DFT results

compound	theory	remark	absolute thermoelectric power at room temperature [μV K⁻¹]
amorphous Ni44Pt31B18P7	r2SCAN meta-GGA	a learned potential made the glass; not converged	-0.4